{"compound": "NiCo2Al3", "space_group": "I4/mmm", "method": "r2SCAN", "cell volume [Å³]": 277.6, "number of atoms in the cell": 24}
{"compound": "C20H23N3O6S2", "space_group": "P1", "method": "r²SCAN+rVV10", "unit cell volume [Å³]": 513.5, "number of formula units Z": 1}
{"compound": "WMoS3Se", "space_group": "P3m1", "method": "PBE+D3(BJ)", "volume of the unit cell [Å³]": 215.0, "number of atoms in the cell": 12}
{"compound": "Sr2CuCl4I2", "space_group": "I4/mmm", "method": "r2SCAN", "remark": "doubtful", "volume of the conventional unit cell [Å³]": 595.6, "number of formula units Z": 2}
{"compound": "Ba2N (dibarium nitride)", "space_group": "R-3m", "method": "MACE-MPA-0 (machine-learned potential)", "cell volume V (hexagonal axes) [Å³]": 322.9, "number of atoms in the cell": 9, "volume per atom [Å³]": 35.88}
{"compound": "Lu4CS3", "space_group": "I4/mmm", "method": "r²SCAN+SOC", "unit cell volume (Z = 2) [Å³]": 293.9}
{"compound": "Cd3Mg2STe4", "space_group": "R3m", "method": "HSE06", "unit cell volume (hexagonal axes, 30 atoms) [Å³]": 974.9}
{"compound": "Hf7ZrC8", "space_group": "C2/m", "method": "PET-OMat-S (machine-learned potential)", "volume of the unit cell [Å³]": 403.0, "number of formula units Z": 2}
{"compound": "MnFe6Ni", "space_group": "P-6m2", "method": "r2SCAN", "unit cell volume (Z = 1) [Å³]": 96.56}
{"compound": "YCuZnSi2", "space_group": "I-4m2", "method": "r2SCAN", "volume of the unit cell [Å³]": 162.7, "number of atoms in the cell": 10, "volume per atom [Å³]": 16.27}
{"compound": "Y3Ga11", "space_group": "Immm", "method": "r2SCAN", "unit cell volume [Å³]": 529.2, "number of atoms in the cell": 28, "volume per atom [Å³]": 18.90}
{"compound": "rhombohedral cadmium metatitanate", "method": "PBEsol", "unit cell volume (hexagonal axes, Z = 6) [Å³]": 353.3, "volume per atom [Å³]": 11.78}
{"compound": "In7P2Sb5", "space_group": "R3m", "method": "PBEsol", "cell volume V (hexagonal axes) [Å³]": 1339, "number of formula units Z": 3, "volume per atom [Å³]": 31.88}
{"compound": "Sr2AuBiO6", "space_group": "C2/m", "method": "PBEsol", "conventional cell volume [Å³]": 299.8, "number of formula units Z": 2}
{"compound": "Cu4CoSi2S7", "space_group": "C2", "method": "r2SCAN", "remark": "not the ground state", "cell volume V (Z = 2) [Å³]": 489.4}
{"compound": "InAl2C", "space_group": "P63/mmc", "method": "PBEsol", "unit cell volume [Å³]": 117.6, "number of formula units Z": 2}
{"compound": "ScSb3O6(PO4)2", "space_group": "R-3m", "method": "r²SCAN+rVV10", "conventional cell volume (hexagonal axes) [Å³]": 778.2, "number of atoms in the cell": 60}
{"compound": "GeOsS", "space_group": "P21/c", "method": "r2SCAN", "conventional cell volume [Å³]": 193.3, "number of formula units Z": 4, "volume per atom [Å³]": 16.11}
{"compound": "Hg2MgSTe2", "space_group": "Cm", "method": "PBEsol", "unit-cell volume [Å³]": 366.9, "number of formula units Z": 2}
{"compound": "Cd4HgS2TeSe2", "space_group": "Cm", "method": "Stillinger-Weber (force field)", "unit cell volume [Å³]": 554.1, "number of formula units Z": 2, "volume per atom [Å³]": 27.70}
{"compound": "Zn4BeO5", "space_group": "I-4", "method": "r2SCAN", "unit cell volume [Å³]": 211.6, "number of formula units Z": 2}
{"compound": "Sr2HgO3", "space_group": "R-3m", "method": "HSE06", "cell volume V (hexagonal axes) [Å³]": 345.0, "number of atoms in the cell": 18}
{"compound": "IrP2 (iridium diphosphide)", "space_group": "P21/c", "method": "r2SCAN", "unit cell volume [Å³]": 183.2, "number of atoms in the cell": 12}
{"compound": "Sc5Ag4In", "space_group": "P4/mmm", "method": "r2SCAN", "cell volume (Z = 1) [Å³]": 204.4}
{"compound": "Au2CuIn", "space_group": "I4/mmm", "method": "SevenNet-l3i5 (machine-learned potential)", "volume of the unit cell [Å³]": 141.2, "number of formula units Z": 2}
{"compound": "Mg2Zr2Hg", "space_group": "I4/mmm", "method": "HSE12", "volume of the unit cell (10 atoms) [Å³]": 218.1, "volume per atom [Å³]": 21.81}
{"compound": "Ni3Ag2Bi", "space_group": "P-6m2", "method": "SevenNet-0 (machine-learned potential)", "unit-cell volume (Z = 1) [Å³]": 103.7}
{"compound": "Rb2SrTaO3F3", "space_group": "R3m", "method": "r2SCAN", "unit cell volume (hexagonal axes, 30 atoms) [Å³]": 518.1}
{"compound": "paraelectric tin hexathiohypodiphosphate", "method": "r2SCAN", "conventional cell volume (Z = 2) [Å³]": 479.4}
{"compound": "Zr4Mo2C3", "space_group": "P3m1", "method": "PET-OMat-S (machine-learned potential)", "conventional cell volume [Å³]": 138.6, "number of atoms in the cell": 9, "volume per atom [Å³]": 15.40}
{"compound": "LaAlSn", "space_group": "P-6m2", "method": "PET-OMat-S (machine-learned potential)", "volume of the conventional unit cell (3 atoms) [Å³]": 80.25}
{"compound": "InGa2BP4", "space_group": "Pm", "method": "PBEsol", "volume of the conventional unit cell [Å³]": 150.5, "number of formula units Z": 1}